DFT results

formula  symmetry  case  method  remark  result
CoTl4Br6  Cc, No. 9  -  r2SCAN+U+rVV10  -  hull distance 47 meV atom⁻¹; crystal density 6.08 g/cm3; ΔEf with SOC -0.770 eV atom⁻¹
InAgTlCl6  C2, No. 5  -  r2SCAN+rVV10  -  In–Cl nearest-neighbor distance 2.46 Å; Ag–Cl nearest-neighbor distance 2.47 Å; Tl–Cl nearest-neighbor distance 3.08 Å
TiY4O4Se4  C2/m, No. 12  (20-1)-oriented surface, Se termination above Y  DFT-r2SCAN  -  occupied surface-state energy relative to the VBM 0.40 eV; direction-averaged surface stress (tensile positive) 0.0 N/m
Co4IrS8  C2/m  -  DFT-r2SCAN  -  elastic shear modulus 63.3 GPa; modulus of elasticity 157 GPa; Poisson coefficient 0.24; crystal density 5.66 g/cm3; modulus of hydrostatic compression 96.4 GPa; A^U 0.28
GaRuMg  I4mm, No. 107  (110)-oriented surface, 9.0 Å thick film  DFT-PBEsol  -  near-Fermi-level density of states (DOS, window half-width ≈ 0.2 eV) 0.738 states/eV per atom
Ca2ZnAs2  Cmc21  -  r2SCAN+rVV10  -  elastic shear modulus 34 GPa; modulus of elasticity 85 GPa
hexagonal antiperovskite Ba3SbN  P63/mmc  C on Sb's site  r2SCAN+rVV10 with HSE06 band edges  -  unpaired-spin count for q = +2 3; unpaired-spin count for q = +1 2; unpaired-spin count for q = 0 1; unpaired-spin count for q = -1 0.00
monazite-type BiPO4  P21/c  O vacancy, site 4e at 0.41 0.2 0.12  DD-RSH-CAM  further charges may be stable  trap level Et − Ev (0/2+) 4.32 eV; trap depth Ec − Et (0/2+) 2.16 eV
Ho2CTe  P6_3/mmc, No. 194  (10-12)-oriented surface  r2SCAN+rVV10  -  vacuum work function 2.93 eV
Cu7Pt4Li  P2/m, No. 10  (21-2)-oriented surface  DFT-r2SCAN  on (21−2), O next to Cu, Li and Pt, H to Pt  r2SCAN dissociative adsorption energy of H2O (adjacent fragments) -1.04 eV
BiKO2  C2/c, No. 15  (010)-oriented surface  the study of adsorption in HSE06+D4 (starting from r2SCAN+rVV10's structures)  -  ΔE_ads(CO) at the HSE06-D4 level -0.49 eV
V4AlC2P  P-6m2  (10-11) surface, ending in V over C  DFT-r2SCAN  -  vacuum work function 3.52 eV